At the HSE12 level, cubic MgBeHg6S8 (F-43m) (remark: doubtful: it includes the strain energy of another functional's geometry) shows a ΔE_mix vs. P-43m BeHg3S4 and P-43m MgHg3S4 of 16.92 meV per atom.